Simulation summary

r2SCAN gives the 121Sb Mössbauer spectrum of Ba2BiSbO6 (R-3) a Sb isomer shift δ (vs. InSb) of 7.49 mm/s, an e²qQ for Sb of -0.05 mm/s, an electric field gradient Vzz at Sb of 0.115 ×10²¹ V/m² and an EFG asymmetry parameter η at the Sb site of 0.00.
r2SCAN+rVV10 gives the 121Sb Mössbauer spectrum of Sb2Te3 (Fdd2) a Sb isomer shift δ (vs. InSb) of -5.35 mm/s, an e²qQ for Sb of 3.58 mm/s and an electric field gradient Vzz at Sb of -8.18 ×10²¹ V/m².
r2SCAN gives antimony-121 Mössbauer spectra of Nb5 Sb1 (Cmmm, No. 65) a Sb isomer shift δ (vs. InSb) of 2.74 mm/s, an e²qQ for Sb of -1.14 mm/s, an electric field gradient Vzz at Sb of 2.61 ×10²¹ V/m² and an EFG asymmetry parameter η at the Sb site of 0.46.
r2SCAN gives the 121Sb Mössbauer spectrum of InVSbO6 (C2/c) a Sb isomer shift δ (vs. InSb) of 7.80 mm/s, an e²qQ for Sb of 3.32 mm/s, an electric field gradient Vzz at Sb of -7.57 ×10²¹ V/m² and an EFG asymmetry parameter η at the Sb site of 0.67.